First-principles data

At the BEEF-vdW level, SrMn2F6 (P-31m) shows a conventional cell volume (Z = 1) of 145.3 Å³.